Calculated properties

crystal, symmetry, system, theory, remark, result
trigonal Al2VSe4, P-3m1, -, r2SCAN+rVV10, -, G-modulus 20 GPa; elastic modulus 52 GPa
scheelite-type HfSiO4, I41/a, holes, HSE06 with spin–orbit coupling, -, maximum S²σ/τ at 300 K 22 ×10¹⁰ W/(m K² s); maximum S²σ/τ at 600 K 44 ×10¹⁰ W/(m K² s); maximum S²σ/τ at 900 K 52 ×10¹⁰ W/(m K² s)
monoclinic Sr3Ti5O12, C2/c, -, r2SCAN+U shifted to the HSE06 gap, -, coefficient of direct absorption for 589 nm light 0.00 per μm; limiting efficiency of a 0.5-micrometre-thick solar cell based on the direct absorption spectrum 11.8 %
hexagonal GdGa2, P6/mmm, -, r2SCAN, -, L* value 72; a* 3; colour coordinate b* -1; CIELAB chroma C* 3
rhombohedral Sc2AgC, R-3m, -, r2SCAN, -, mean atoms-in-molecules (AIM) basin volume for Sc 11.0 Å3; mean atoms-in-molecules (AIM) basin volume for Ag 29.0 Å3; mean atoms-in-molecules (AIM) basin volume for C 17.8 Å3
cubic CaCu3O4, Pm-3n, -, r2SCAN, -, one-dimensional rms displacement of Ca atoms at 0 K 0.043 Å; one-dimensional rms displacement of Cu atoms at 0 K 0.038 Å; one-dimensional rms displacement of O atoms at 0 K 0.054 Å
CoNiPt, P21/m, -, r2SCAN, -, ħω_p 5.44 eV; rms electron group velocity at EF 3.87 ×10⁵ m/s; ρ0 × λ 8.66 ×10⁻¹⁶ Ω m²; lowest plasma frequency ωp 4.76 eV; plasma frequency along the direction where it is highest 6.46 eV; product of bulk resistivity and mean free path (ρ0λ) along the optimal axis 6.15 ×10⁻¹⁶ Ω m²
GeSb4S7, P21/m, S on Ge's site, r2SCAN+rVV10 with HSE06 band edges, further charges may be stable, ZPL of the conduction-band-to-defect transition (initial charge state +2) 1.01 eV; classical barrier for nonradiative electron capture in the +2 charge state 0.01 eV
tetragonal Mn4H3, P-42m, -, r2SCAN, -, mean atomic volume 9.7 A^3/atom
monoclinic V2Mo4Ge3C3, C2/c, -, r2SCAN, -, EFG Vzz (V) 0.73 ×10²¹ V/m²; quadrupole asymmetry parameter for vanadium 0.13; V quadrupolar coupling constant CQ (absolute value) 0.924 MHz; highest V NQR frequency 0.198 MHz
EuHf(PO4)2, C2/m, -, r2SCAN, -, mean atomic volume 13.8 A^3/atom
monoclinic Nb4Ir3Pt, P2/m, -, r2SCAN, -, shortest Pt–neighbor distance in the first coordination shell 2.813 Å; distance from platinum to the furthest atom in its first coordination sphere 2.853 Å
orthorhombic Pr2NCl3, Ibam, positive charge carriers (holes), HSE06, -, Seebeck coefficient at 300 K and a carrier concentration of 1e+18 cm⁻³ 719 μV/K; Seebeck coefficient at 300 K and a carrier concentration of 1e+19 cm⁻³ 521 μV/K; Seebeck coefficient at 300 K and a carrier concentration of 1e+20 cm⁻³ 323 μV/K; Seebeck coefficient at 300 K and a carrier concentration of 1e+21 cm⁻³ 135 μV/K
C14H8Cl5O3PS, P-1, -, r2SCAN+rVV10, -, energy above hull (E_hull) 263 meV atom⁻¹; E_coh 4.90 eV/atom; ρ_calc 1.77 g/cm³
rhombohedral BaNiGa2, R-3m, -, SevenNet-l3i5 (machine-learned potential), -, mean atomic volume 23.3 A^3/atom
orthorhombic NaTeF5, Pnma, -, r2SCAN, -, Te 5s orbital occupancy per atom 1.5; centroid of the occupied Te 5s PDOS (E_VBM = 0) -7.35 eV; Te 5p orbital occupancy per atom 1.5; centroid of the occupied Te 5p PDOS (E_VBM = 0) -4.34 eV; F 2p orbital occupancy per atom 5.6; centroid of the occupied F 2p PDOS (E_VBM = 0) -2.88 eV